Computed values

formula & space group & system & theory & remark & result & observed \\
\hline
gadolinium orthogallate & Pnma & - & DFT-r2SCAN & - & compression modulus 196 GPa & - \\
boron monoselenide & P$\bar{3}$m1 & - & HSE06+D3 & - & lowest zone-center optical phonon frequency (negative if imaginary) 132.1 1/cm & - \\
BaAg2SnS4 & I222 & - & DD-RSH-CAM with spin-orbit coupling & - & calculated energy gap 1.8 eV & band gap 1.77 eV (orthorhombic, single crystal) \\
silicon(IV) oxide & Cc & - & DFT-r2SCAN & - & ε$_∞$ 2.14; ionic part of the relative permittivity 1.66; refractive index (RI) 1.46; double refraction 0.003; sub-bandgap reflectance 0.035; α$_{el}$ 2.97 Å³ per formula unit & refractive index 1.47 (tridymite, at 589 nm, average over directions), size of the birefringence 0.004 (tridymite (monoclinic), at 589 nm); SiO2 (amorphous): electronic permittivity 2.13 (293 K, square of refractive index) \\
CaMgGa6 & Pmm2 & - & DFT-r2SCAN & - & CIE 1976 lightness 86; redness (a*) 0.00; CIELAB b* (+ yellow, − blue) -1; C*$_{ab}$ 1 & - \\
Sc$_3$Zr$_5$Si$_3$P$_5$S$_{32}$Cl$_2$ & P1 & - & DFT-HSE06 & - & calculated energy gap 2.7 eV & - \\
MnScN (manganese scandium nitride) & P4/mmm & - & DFT-r2SCAN & - & ΔH$_f$ -1.4 eV atom⁻¹ & - \\
TiMnCoSi (titanium manganese cobalt silicide) & F$\bar{4}$3m & - & DFT-HSE06 & - & calculated minimum direct energy gap 1.76 eV; calculated E$_{gap}$ with SO coupling 1.52 eV & - \\
In$_3$HfF$_7$ (indium hafnium fluoride) & Cm & hole transport & HSE06 + SOC & - & Seebeck coefficient at 300 K and a carrier concentration of 1e+18 cm⁻³ 648 μV K⁻¹; Seebeck coefficient at 300 K and a carrier concentration of 1e+19 cm⁻³ 450 μV K⁻¹; Seebeck coefficient at 300 K and a carrier concentration of 1e+20 cm⁻³ 253 μV K⁻¹; Seebeck coefficient at 300 K and a carrier concentration of 1e+21 cm⁻³ 69 μV K⁻¹ & - \\
Ba4AgGaS6 & P21/c & - & r2SCAN+rVV10 shifted to the HSE06 gap & - & static refractive index n(0) 2.26; ε$_∞$ 5.12; refractive index at 589 nm 2.37; optical anisotropy Δn in the long-wavelength limit 0.044; 589 nm birefringence 0.060; Abbe number 15 & - \\
BaYAuTe$_2$Se & Cmcm & hole transport & r2SCAN + SOC & The undoped crystal's own electrons and holes change the coefficient by 10 μV/K or more up to 10¹⁸ per cm³ at 900 K, and the second set's often at heavier doping and lower temperature too. Those values hang on the gap, and on giving electrons and holes the same relaxation time. r2SCAN usually makes a gap too narrow. HSE06 gives these bands a gap of 1.18 eV & Seebeck coefficient at 300 K and a carrier concentration of 1e+18 cm⁻³ 369 μV K⁻¹; Seebeck coefficient at 300 K and a carrier concentration of 1e+19 cm⁻³ 185 μV K⁻¹; Seebeck coefficient at 300 K and a carrier concentration of 1e+20 cm⁻³ 66 μV K⁻¹; Seebeck coefficient at 300 K and a carrier concentration of 1e+21 cm⁻³ 24 μV K⁻¹ & - \\
Mn-Pt-Au compound Mn$_3$Pt$_4$Au & Pmmm & - & DFT-r2SCAN & - & ρλ product along the least favorable axis 22.2 ×10⁻¹⁶ Ω m²; transport spin polarization P$_t$ 43 % & - \\
a-Ge$_{33.33}$O$_{66.67}$ (at.%) & - & Ir$_{Ge}$, mean over sites & DFT-HSE06 & this method missed its lab check; a learned potential made the glass; often inside a band & -1 → -2 charge transition level above the valence band top, atoms fixed in the relaxed structure of charge state -1 5.99 eV; vertical (Franck–Condon) -1 → -2 transition level below the CBM -0.75 eV & - \\
C$_{16}$H$_{13}$ClO$_2$S & P$\bar{1}$ & - & r2SCAN+rVV10 & - & electron DOS effective mass 9.2 m0; conduction band effective density of states N$_c$ at 300 K 7e+20 cm^-3; splitting between the lowest and second-lowest conduction bands 0.10 eV; effective hole mass 6.9 m0; hole DOS effective mass 7.9 m0; VB effective density of states at 300 K 5.6e+20 cm^-3 & - \\
gamma-tristrontium tungstate & - & - & DFT-r2SCAN & - & density ρ 6.29 g/cm^3 & - \\
V$_2$Se$_3$ (vanadium selenide) & P1 & - & r2SCAN shifted to the HSE06 gap & - & calculated offset of the absorption onset above the band gap 0.07 eV; energy at which direct absorption first reaches 10 per micrometre 1.26 eV; direct optical absorption coefficient α at λ = 589 nm 34 per μm; photovoltaic efficiency limit of a 0.5 μm film from direct optical transitions 29.9 % & - \\